{"compound": "orthorhombic Ba2InSbS5", "space_group": "Cmc2_1", "method": "r2SCAN+rVV10", "calculated least direct gap with spin-orbit coupling [eV]": 2.03}
{"compound": "triclinic CuAg7Zn4", "space_group": "P-1", "method": "r2SCAN", "field gradient Vzz (Cu) [×10²¹ V/m²]": 1.31, "field gradient's asymmetry (Cu)": 0.48, "quadrupole coupling size (Cu) [MHz]": 6.96, "highest NQR line (Cu) [MHz]": 3.61}
{"compound": "tetragonal MgHf2Zr", "space_group": "P4/mmm", "method": "r2SCAN", "quadrupole coupling size (Hf) [MHz]": 599, "highest NQR line (Hf) [MHz]": 128, "field gradient Vzz (Zr) [×10²¹ V/m²]": -2.60, "field gradient's asymmetry (Zr)": 0.00, "quadrupole coupling size (Zr) [MHz]": 11.1, "highest NQR line (Zr) [MHz]": 3.32}
{"compound": "hexagonal NaNbO2", "space_group": "P6_3/mmc", "method": "HSE06", "calculated band gap [eV]": 2.3}
{"compound": "monoclinic RbKCO3", "space_group": "C2/c", "method": "r2SCAN", "energy above hull [meV/atom]": 0.0, "cohesive energy [eV/atom]": 4.86, "density [g/cm³]": 3.12}
{"compound": "NaLi2BiBr6", "space_group": "R-3", "method": "PET-OMat-S (machine-learned potential)", "shear modulus (Hill average) [GPa]": 9.04, "Young's modulus (Hill average) [GPa]": 22.04, "elastic constant C11 [GPa]": 31.23, "elastic constant C12 [GPa]": 9.63, "elastic constant C13 [GPa]": 5.82, "elastic constant C33 [GPa]": 18.17}
{"compound": "InTaO4", "space_group": "Cmmm", "system": "+1% uniaxial strain along [100]", "method": "r2SCAN", "longest distance from Ta to its first shell of neighbours [Å]": 2.020, "mean transverse strain [%]": -0.163}
{"compound": "triclinic C6H6AlIO2", "space_group": "P-1", "system": "at 2 GPa", "method": "HSE06+D3", "remark": "doubtful", "hole mass (harmonic mean over directions) [m_e]": 2.315}